LaAg3P2S8 (C2/c)
functional: DFT (r2SCAN)
average QTAIM atomic volume of Ag: 20.4 Å3
average QTAIM atomic volume of La: 20.7 Å3
average QTAIM atomic volume of P: 10.2 Å3
average QTAIM atomic volume of S: 27.7 Å3

Ti2Se(010)/zirconium silicate (100) stack
functional: r2SCAN+rVV10
d_min (film–substrate): 2.01 angstrom
interface dipole (ID): 0.70 eV

CoNi2Ga6 (P-3m1, #164)
functional: DFT (r2SCAN)
D(EF): 0.47 per eV per atom

AgGaAl4S8 (P-42m, #111)
functional: DFT (r2SCAN)
remark: signs depend on the cell's orientation
piezoelectric modulus d14: -6.2 pC/N
piezoelectric modulus d36: -3.4 pC/N

Y8Ni3SnF32 (C2/m, #12)
functional: r2SCAN+U
bandgap calculated with spin–orbit coupling (SOC): 3.19 eV

Rh2Ta9S6 (P-62m)
functional: DFT (r2SCAN)
shear modulus of elasticity: 52.7 GPa
Young modulus: 140 GPa
Poisson's ratio σ: 0.33
density: 10.7 g/cm3
bulk modulus (K): 137 GPa
universal anisotropy index A^U: 0.24

YNi4Ge2 (P42/mnm)
functional: DFT (r2SCAN)
V/N: 13.9 Å^3/atom

InGa3P3Sb (R3m, #160)
functional: GFN1-xTB (tight binding)
lowest optical phonon frequency at Γ (imaginary shown as negative): 32.98 cm-1

NdPtI (P-3m1)
functional: hybrid DFT (HSE06)
remark: 4f levels left out
theoretical minimum direct band gap: 1.43 eV

Sr2Ag(PO4)2 (C2/m, #12), at 300 K
functional: DFT (r2SCAN)
size of cubic forces relative to harmonic forces in per cent for classical thermal motion: 15
Γ_4ph as a percentage of Γ_total for heat-carrying phonons: 15
wave-like tunneling share of κL in percent: 12

InV2O5 (Cmcm, #63)
functional: r2SCAN+U
remark: metallic, and in good metals electrons carry most of the heat
bulk modulus divided by modulus of rigidity: 2.68
longitudinal elastic wave velocity (vl): 7.17 km/s
shear sound velocity: 3.58 km/s
mean acoustic wave velocity: 4.02 km/s
T_Debye: 521 K
minimal lattice thermal conductivity (k_min): 1.5 W m⁻¹ K⁻¹

α-quartz SiO2 (P3221), As on Si's site next to P on Si's site
functional: PBE0
pairing energy for (As_Si-P_Si)^{2+} formed from As_Si^{+} + P_Si^{+} (> 0 is attractive): -1.21 eV